r2SCAN shifted to the HSE06 gap run on Sr5O(PO4)3 (P6_3/m) finished: long-wavelength index of refraction = 1.63, electronic contribution to the dielectric constant = 2.66, RI at 589 nm = 1.65, Δn (long-wavelength limit) = 0.015, refractive-index anisotropy at 589 nm = 0.021, Abbe value = 42